| formula | symmetry | system | functional | maximum first-shell Pt–neighbour separation r_max [Å] |
|---|---|---|---|---|
| monoclinic Pt₂InF₈ (platinum indium fluoride) | C2/m, No. 12 | (010) plane strained biaxially by +2% | r²SCAN | 2.040 |